DFT results

## Ba7Ca2Mn3V2O20 (R-3m), element: O, face: (0 1 5), u: Mn 4
r2SCAN+U with 4 eV on Mn results
energy of a vacancy of O in a face: 1.57 eV